Calculated properties

Formula  Symmetry  Case  Theory  Result  experimental value
N2 Ti1 Zr1  P4/mmm  -  DFT-PBEsol  volume 10.7 Å³/atom  -
zinc-blende CdS (110)  -  8.3 Å thick layer  DFT-HSE06  computed band gap 2.74 eV  bulk CdS (sphalerite, F-43m): band gap = 2.42 eV (298 K)
C49-TiSi2 (001)  -  5.3 Å thick layer  DFT-PBE  work function 4.57 eV  TiSi2 (Fddd): work function = 4 eV
Br1 Te2 Tl2  I4/mmm  -  r2SCAN+rVV10  density 7.30 g/cm³; energy above competing phases 24 meV/atom; cohesive energy 2.71 eV/atom; states at Fermi level 0.19 per eV per atom  -